* CaY3S4 (I4/mmm): r²SCAN electric field gradient (EFG) Vzz at calcium nuclei 0.22 ×10²¹ V/m², (Vxx − Vyy)/Vzz at the Ca site 0.00, Ca NQCC (absolute value) 0.222 MHz, highest Ca NQR frequency 0.048 MHz
* KLi6BiO6 (R-3m): r²SCAN K/μ 1.89, longitudinal sound velocity 5.95 km/s, transverse speed of sound 3.31 km/s, average elastic wave velocity vm 3.69 km/s, ΘD 500 K, minimal lattice thermal conductivity (k_min) 1.5 W/(m K)